Computed values

crystal & space group & method & result \\
\hline
Ta$_{3}$NbRu$_{6}$ & Amm2 & DFT (PBEsol) & volume of the conventional unit cell 306.3 Å³; number of formula units Z 2 \\
SiGe$_{5}$N$_{8}$ & I$\bar{4}$ & DFT (PBEsol) & volume of the unit cell 307.6 Å³; number of formula units Z 2 \\